Calculated properties

- CsRb2UCl6 in P21/c: r²SCAN+U unit-cell volume 751.8 Å³, number of formula units Z 2
- HfTi3O8 in Cmmm, orthorhombic: optB86b-vdW unit cell volume 231.6 Å³, number of formula units Z 2
- CaRhAs in Pnma, orthorhombic: r2SCAN meta-GGA unit-cell volume 224.8 Å³, number of atoms in the cell 12
- cubic perovskite PbMoO3: GGA-PBEsol cell volume 62.79 Å³, number of formula units Z 1
- La2W3O12 in Pbcn: HSE06 hybrid DFT volume of the unit cell (68 atoms) 1634 Å³
- TiWGe in R3m: r2SCAN meta-GGA unit-cell volume (hexagonal axes, Z = 3) 143.8 Å³
- SnSi4CGe4 in R3m: r2SCAN meta-GGA volume of the conventional unit cell (hexagonal axes) 616.2 Å³, number of formula units Z 3
- HfCo4Pt in F-43m: GGA-PBEsol unit cell volume 300.5 Å³, number of formula units Z 4